First-principles data

Calculations on C14H12N4O4 (space group P-1, #2) with r²SCAN+rVV10 yield an electron occupation of the 2p subshell per carbon atom of 2.5, an occupied C 2p band center relative to the valence band maximum of -6.06 eV, an electron occupation of the 1s subshell per hydrogen atom of 0.6, an occupied H 1s band center relative to the valence band maximum of -6.40 eV, an electron occupation of the 2p subshell per oxygen atom of 4.5 and an occupied O 2p band center relative to the valence band maximum of -4.70 eV. Calculations on Cu2WTe4 (space group P-42m, #111) with r²SCAN+rVV10 yield an electron occupation of the 3d subshell per copper atom of 9.7, an occupied Cu 3d band center relative to the valence band maximum of -3.02 eV, an electron occupation of the 5d subshell per tungsten atom of 5.0, an occupied W 5d band center relative to the valence band maximum of -3.06 eV, an electron occupation of the 5s subshell per tellurium atom of 1.8 and an occupied Te 5s band center relative to the valence band maximum of -11.40 eV. With r2SCAN, we obtain for Y10Ge3Se7 (space group C2/m, #12) an electron occupation of the 4d subshell per yttrium atom of 2.0, an electron occupation of the 4s subshell per germanium atom of 1.3, a centre of gravity of the occupied Ge 4s states with respect to the Fermi energy of -8.65 eV, an electron occupation of the 4p subshell per germanium atom of 3.3, a centre of gravity of the occupied Ge 4p states with respect to the Fermi energy of -2.14 eV and an electron occupation of the 4p subshell per selenium atom of 4.6. Calculations on PdPtCuSn (space group F-43m, #216) with r2SCAN yield an electron occupation of the 5s subshell per tin atom of 1.3, a centre of gravity of the occupied Sn 5s states with respect to the Fermi energy of -8.74 eV, an electron occupation of the 5p subshell per tin atom of 2.8 and a centre of gravity of the occupied Sn 5p states with respect to the Fermi energy of -4.52 eV. Calculations on Sc2Zn3In3 (space group Pmmm, #47) with r2SCAN yield an electron occupation of the 5p subshell per indium atom of 2.7 and a centre of gravity of the occupied In 5p states with respect to the Fermi energy of -3.03 eV. With r2SCAN, we obtain for MgTi2CoIr2Ga2 (space group P-4m2, #115) an electron occupation of the 3d subshell per titanium atom of 3.0, a centre of gravity of the occupied Ti 3d states with respect to the Fermi energy of -2.24 eV, an electron occupation of the 3d subshell per cobalt atom of 7.8, a centre of gravity of the occupied Co 3d states with respect to the Fermi energy of -2.28 eV, an electron occupation of the 5d subshell per iridium atom of 8.1 and a centre of gravity of the occupied Ir 5d states with respect to the Fermi energy of -3.20 eV. Calculations on Ca2Au9Bi (space group R-3m, #166) with r2SCAN yield an electron occupation of the 5d subshell per gold atom of 9.8, a centre of gravity of the occupied Au 5d states with respect to the Fermi energy of -4.56 eV, an electron occupation of the 6s subshell per bismuth atom of 2.0, a centre of gravity of the occupied Bi 6s states with respect to the Fermi energy of -10.82 eV, an electron occupation of the 6p subshell per bismuth atom of 3.6 and a centre of gravity of the occupied Bi 6p states with respect to the Fermi energy of -2.43 eV. Calculations on MgNiAl4O8 (space group R3m) with r²SCAN+U yield an electron occupation of the 3d subshell per nickel atom of 8.2, an occupied Ni 3d band center relative to the valence band maximum of -2.28 eV, an electron occupation of the 3p subshell per aluminum atom of 0.7, an occupied Al 3p band center relative to the valence band maximum of -4.87 eV, an electron occupation of the 2p subshell per oxygen atom of 5.2 and an occupied O 2p band center relative to the valence band maximum of -3.64 eV. Calculations on Sc2NiIr3Si4 (space group P-4m2, #115) with r2SCAN yield an electron occupation of the 3d subshell per scandium atom of 1.8, a centre of gravity of the occupied Sc 3d states with respect to the Fermi energy of -2.31 eV, an electron occupation of the 3d subshell per nickel atom of 8.9, a centre of gravity of the occupied Ni 3d states with respect to the Fermi energy of -2.49 eV, an electron occupation of the 5d subshell per iridium atom of 8.2 and a centre of gravity of the occupied Ir 5d states with respect to the Fermi energy of -3.73 eV. With r2SCAN, we obtain for Ag2AlGeS4 (space group I-4, #82) an electron occupation of the 3p subshell per sulfur atom of 4.7 and an occupied S 3p band center relative to the valence band maximum of -4.24 eV. Calculations on La6MgGe2Se14 (space group P3, #143) with r²SCAN+rVV10 yield an electron occupation of the 5d subshell per lanthanum atom of 1.8, an electron occupation of the 4f subshell per lanthanum atom of 0.2, an occupied La 4f band center relative to the valence band maximum of -1.41 eV, an electron occupation of the 4s subshell per germanium atom of 1.3, an occupied Ge 4s band center relative to the valence band maximum of -9.59 eV and an electron occupation of the 4p subshell per germanium atom of 2.3. Calculations on (VO)2(SeO3)2·5H2O (space group C2/c, #15) with r²SCAN+U+rVV10 yield an electron occupation of the 2p subshell per oxygen atom of 4.9 and an occupied O 2p band center relative to the valence band maximum of -4.19 eV.